Simulation summary

Within PBEsol, Sr4PBiS in I4mm (under 2 GPa) is found to have a hole eff. mass (directional harmonic avg.) of 0.460 m_e. Sr3Ge2O7 in I4/mmm (-1.5% uniaxial strain along [110]) was studied in r2SCAN, where its hole eff. mass (directional harmonic avg.) equals 1.283 m_e, its strain energy equals 2.558 meV per atom and its uniaxial stress (tension positive) equals -4.245 GPa. Within r2SCAN, SrGeSSe in P4/mmm is found to have a hole eff. mass (directional harmonic avg.) of 0.124 m_e. CsK2AsO4 in I-42m (-0.5% uniaxial strain parallel to [110]) was studied in PBEsol (remark: doubtful), where its hole eff. mass (directional harmonic avg.) equals 3.335 m_e. CdAlInO4 in Imma was studied in PBEsol (remark: doubtful), where its hole eff. mass (directional harmonic avg.) equals 1.434 m_e. Within PBEsol, Na2CdSe2 in P3m1 is found to have a hole eff. mass (directional harmonic avg.) of 0.243 m_e, a Hill shear modulus of 14.27 GPa, a Young's modulus E in the Hill approximation of 36.84 GPa, an elastic constant C11 of 58.10 GPa and an elastic constant C12 of 29.47 GPa. Within PBEsol, SrCaTeO5 in Cm (remark: doubtful) is found to have a hole eff. mass (directional harmonic avg.) of 3.249 m_e. Within r2SCAN, CdBe7S5Se3 in P3m1 is found to have a hole eff. mass (directional harmonic avg.) of 0.703 m_e and a median ħω of optical transitions of 7.376 eV. Ba2SrPbTe4 in P2/m was studied in PBEsol, where its hole eff. mass (directional harmonic avg.) equals 0.536 m_e, its Hill shear modulus equals 19.31 GPa, its Young's modulus E in the Hill approximation equals 49.07 GPa, its VRH Poisson's ratio equals 0.271 and its aggregate compressional wave velocity V_P equals 3.237 km/s. Within LDA, Ga4B3P7 in R3m is found to have a hole eff. mass (directional harmonic avg.) of 0.245 m_e. Cd2Be3Se5 in I-4m2 was studied in revTPSS, where its hole eff. mass (directional harmonic avg.) equals 0.348 m_e. BeHgZn2S4 in R3m was studied in r2SCAN+rVV10, where its hole eff. mass (directional harmonic avg.) equals 0.528 m_e.